Crystal & Symmetry & Case & Functional & Result \\
\hline
V3Sb(110) [Pm-3n] on top of Os(10-11) [P63/mmc] & - & - & r2SCAN+rVV10 & work of separation 6.61 J/m²; shortest distance across 2.32 Å; contact potential -1.56 eV \\
Eu3NbO7 & P-1 & - & r²SCAN & effective density of valence states at 300 K 5e+20 per cm³; distance to the next valence band of its spin 0.00 eV; distance to the valence top of the other spin 1.15 eV \\
MgZrPd2 & - & (110) film, about 9 Å thick, with Zn for the outermost Mg & PBEsol & work function 4.19 eV \\
SiO2(100) [P41212] on top of Si2CN4(100) [Aea2] & - & - & r2SCAN+rVV10 & shortest distance across 1.61 Å \\
K2TeOF4 & Cmcm & (010) surface, ending in K over TeF4, from the bulk band edges & HSE06 & surface ionization energy 6.54 eV \\
monoclinic rubidium calcium protactinium selenide Rb2CaPaSe4 & P2/m, #10 & - & r2SCAN+rVV10 & nearest neighbours (Pa–Se) 2.84 Å; nearest neighbours (Ca–Se) 2.98 Å; nearest neighbours (Rb–Se) 3.37 Å \\
YNi2In3 & P6/mmm & - & r²SCAN & wavelength (dip in reflectance) 740 nm; reflectance (dip in reflectance) 43 % \\
RhTeI & C2/m & - & r2SCAN+rVV10 & hole mass (along b) 1.1 m_e; hole mass (at 10° from the normal to the ab plane) 1.2 m_e; hole mass (at 10° from a) 1.7 m_e \\
orthorhombic vanadium rhenium oxide VRe2O9 & Cmc21, #36 & - & r2SCAN+U+rVV10 & bulk over shear modulus 1.49; longitudinal sound speed 3.64 km/s; transverse sound speed 2.17 km/s; mean sound speed 2.40 km/s; Debye temperature 290 K; minimum lattice thermal conductivity 0.73 W/(m K) \\
VRuIrPt & Pmmm & 99Ru Mössbauer spectrum & r²SCAN & isomer shift against Ru metal (Ru) -0.14 mm/s; quadrupole coupling (Ru) -0.19 mm/s; field gradient Vzz (Ru) -2.48 ×10²¹ V/m²; field gradient's asymmetry (Ru) 0.53 \\
monoclinic Y-Cu compound Y5Cu & C2/m, #12 & - & r²SCAN & electrons outside the atoms per formula unit 0.43 \\
triclinic C8H17N5O2 & P-1, #2 & - & r2SCAN+rVV10 & electrons per atom (filled shells, N 2p) 3.9; band centre from the valence band top (filled shells, N 2p) -4.07 eV \\
tetragonal barium palladium zinc germanide BaPdZnGe2 & I-4m2, #119 & - & r²SCAN & unscreened plasma energy of free electrons 4.79 eV; least unscreened plasma energy over polarisations 4.60 eV; lowest plasmon 10.92 eV; sunlight absorbed by an opaque piece 47 %; daylight through a 10 nm film 27 %; width of hyperbolic range 0.00 eV \\
trigonal hafnium tantalum niobium carbide Hf2TaNb3C6 & P-3m1, #164 & neutral vacant Nb site (site 2 of 2), calculated in a cell of 48 atoms & vdW-DF3-opt2 & density of states within about 0.4 eV of the Fermi level 0.291 states/eV per atom \\
rhombohedral Ti-Fe-Al compound Ti3Fe8Al & R3m, #160 & - & r²SCAN & net magnetic moment 1.18 μB per atom \\
hexagonal Sm-Cu-In compound SmCuIn & P-62m, #189 & - & r²SCAN & mean Bader charge (Sm) 1.41 e; mean Bader charge (Cu) -0.94 e; mean Bader charge (In) -0.47 e \\
monoclinic TeS2 & C2, #5 & n-type carriers & HSE06+SOC & highest power factor over relaxation time (300 K) 9.1 ×10¹⁰ W/(m K² s); highest power factor over relaxation time (600 K) 31 ×10¹⁰ W/(m K² s); highest power factor over relaxation time (900 K) 56 ×10¹⁰ W/(m K² s) \\
Ti4C2AsSe & P-6m2 & - & r²SCAN & permittivity at 633 nm (ε1) 0.87; permittivity at 633 nm (ε2) 16 \\
monoclinic Sn3GeTe4 & P2/c, #13 & under uniaxial strain of +3% in the [001] direction & r²SCAN & energy relative to the unstrained cell 4.312 meV/atom; uniaxial stress, positive in tension 1.402 GPa \\
RbAgRuCl6 & C2 & - & HSE06 & computed least direct gap 1.47 eV \\
orthorhombic calcium magnesium titanium oxide CaMgTi4O10 & Amm2, #38 & under uniaxial strain of +0.5% in the [001] direction & r2SCAN+D3(BJ) & volume 13.8 Å³ per atom \\
rhombohedral Nb3WTe7Se & R3m, #160 & - & r2SCAN+rVV10 & volume 26.4 Å³ per atom \\
monoclinic cesium plutonium oxide CsPuO4 & P21/c, #14 & - & r²SCAN & mean electron effective mass 3.50 electron masses \\
FeRh4CuGa2 & P4/mmm & - & r²SCAN & nearest neighbours (Fe–Rh) 2.58 Å; nearest neighbours (Rh–Cu) 2.58 Å; nearest neighbours (Rh–Ga) 2.58 Å \\